DFT results

Within DFT-r2SCAN, PaOs (Pm-3m) is found to have a conventional cell volume of 40.44 Å³, a number of formula units Z of 1 and a volume per atom of 20.22 Å³.
Within SevenNet-0 (machine-learned potential), RuTlF6 (R-3m) is found to have a conventional cell volume (hexagonal axes) of 403.6 Å³ and a number of atoms in the cell of 24.
Within DFT-r2SCAN, CuFeO(PO4) (Pnma) is found to have a conventional cell volume (32 atoms) of 346.9 Å³.
Ga2As2H2ICl (P3m1) was studied in HSEsol, where its conventional cell volume (Z = 1) equals 181.9 Å³ and its volume per atom equals 22.74 Å³.
Ca3Mg3Gd2 (R-3m) was studied in DFT-PBEsol, where its conventional cell volume (hexagonal axes) equals 743.4 Å³ and its number of atoms in the cell equals 24.
Within DFT-PBEsol, SrPtO3 (P63mc) is found to have a conventional cell volume (10 atoms) of 143.1 Å³.
AlN (aluminium nitride) (P42/mnm) was studied in DFT (LDA), where its conventional cell volume equals 85.44 Å³, its number of formula units Z equals 4 and its volume per atom equals 10.68 Å³.
Within DFT-PBE, AlGa3O6 (Cm) is found to have a conventional cell volume of 213.5 Å³ and a number of formula units Z of 2.
Within PET-OMAD-S (machine-learned potential), BeZnS2 (R3m) is found to have a conventional cell volume (hexagonal axes, 12 atoms) of 200.0 Å³.
SiSe2 (silicon(IV) selenide) (I-42d) was studied in rev-vdW-DF2, where its conventional cell volume (Z = 4) equals 307.4 Å³.
beta-tin elemental silicon was studied in SCC-DFTB (tight binding), where its conventional cell volume (4 atoms) equals 66.39 Å³.
LiGeTe2 (P-1) was studied in r2SCAN+rVV10, where its conventional cell volume equals 679.0 Å³, its number of formula units Z equals 6 and its volume per atom equals 28.29 Å³.
Within DFT-r2SCAN, SrCaAuAl (Amm2) is found to have a conventional cell volume of 234.4 Å³ and a number of atoms in the cell of 8.
Within vdW-DF2, L21 ScPd2In is found to have a conventional cell volume (Z = 4) of 312.7 Å³ and a volume per atom of 19.54 Å³.
Within DFT-r2SCAN, galena (lead monosulfide) is found to have a conventional cell volume (8 atoms) of 213.2 Å³.
Within DFT-PBEsol, Y4AlAs5 (I4/m) is found to have a conventional cell volume (20 atoms) of 457.3 Å³.
AgFeF5 (C2/c) was studied in DFT-r2SCAN, where its conventional cell volume equals 398.4 Å³ and its number of atoms in the cell equals 28.
BeHg3Te4 (P3m1) was studied in DFT-r2SCAN, where its conventional cell volume equals 257.7 Å³, its number of formula units Z equals 1 and its volume per atom equals 32.21 Å³.
V5Au (P2/m) was studied in DFT-HSE06, where its conventional cell volume (Z = 1) equals 81.99 Å³ and its volume per atom equals 13.66 Å³.
BaSrRh6Zn4 (P6/mmm) was studied in BEEF-vdW, where its conventional cell volume equals 224.4 Å³, its number of atoms in the cell equals 12 and its volume per atom equals 18.70 Å³.
In3GaN3As (Pm) was studied in DFT (LDA), where its conventional cell volume (8 atoms) equals 133.7 Å³.
chalcopyrite cadmium tin diarsenide was studied in DFT-r2SCAN, where its conventional cell volume (16 atoms) equals 453.9 Å³.
Within vdW-DF3-opt2, TlTaS3 (Pnma) is found to have a conventional cell volume (Z = 4) of 458.0 Å³.
ZrSiC2 (P3m1) was studied in DFT-PBEsol, where its conventional cell volume (Z = 2) equals 105.2 Å³.